r2SCAN+rVV10 predicts that antimony sulfochloride (SbSCl) in Pnma, orthorhombic has a unit cell volume (Z = 4) of 303.1 Å³ and a volume per atom of 25.26 Å³.
GGA-PBE gives Lu2Co3Si5 in Ibam a unit cell volume of 576.5 Å³ and a number of atoms in the cell of 40.
r2SCAN+D4 predicts that Au$_5$Bi$_2$Sb$_4$ in C2/c, monoclinic has a unit cell volume of 1104 Å³ and a number of formula units Z of 4.
r2SCAN+U+rVV10 gives CdCl2-type nickel chloride in R$\bar{3}$m, rhombohedral a unit cell volume (hexagonal axes) of 179.4 Å³ and a number of formula units Z of 3.
SevenNet-l3i5 (machine-learned potential) predicts that zirconium germanate (ZrGeO$_4$) in I4$_1$/a, tetragonal has a unit cell volume of 260.3 Å³, a number of formula units Z of 4 and a volume per atom of 10.85 Å³.
SevenNet-l3i5 (machine-learned potential) predicts that HgGa2S4 in P1 has a unit cell volume (14 atoms) of 327.3 Å³ and a volume per atom of 23.38 Å³.
r²SCAN predicts that BaIn$_4$Bi$_2$ in C2/m, monoclinic has a unit cell volume of 446.8 Å³ and a number of atoms in the cell of 14.
r²SCAN predicts that Ca$_3$Ni$_2$Si$_4$ in C2/m, monoclinic has a unit cell volume (Z = 2) of 340.4 Å³ and a volume per atom of 18.91 Å³.
SevenNet-l3i5 (machine-learned potential) gives AuIn$_3$ in I4/mmm, tetragonal a unit cell volume of 195.7 Å³ and a number of atoms in the cell of 8.
MACE-MPA-0+D3(BJ) (machine-learned potential) predicts that Hf2ZrS3Se3 in P31m has a unit cell volume of 206.5 Å³ and a number of atoms in the cell of 9.
HSE gives BaGa$_5$ in P6/mmm, hexagonal a unit cell volume (6 atoms) of 136.3 Å³.
PET-OMAD-S (machine-learned potential) predicts that rock-salt sodium iodide has a unit cell volume of 263.2 Å³ and a number of atoms in the cell of 8.
LDA predicts that Hf$_2$PtNiGe$_2$ in R3m, rhombohedral has a unit cell volume (hexagonal axes) of 309.7 Å³ and a number of formula units Z of 3.
MACE-MPA-0 (machine-learned potential) gives FeCoO$_4$ in Imm2, orthorhombic a unit cell volume of 237.7 Å³ and a number of atoms in the cell of 24.
PET-OMat-S (machine-learned potential) gives CoVO$_3$ in R$\bar{3}$, rhombohedral a unit cell volume (hexagonal axes) of 310.8 Å³ and a number of atoms in the cell of 30.
HSE predicts that KRhTeSe in R3m has a unit cell volume (hexagonal axes) of 304.9 Å³ and a number of atoms in the cell of 12.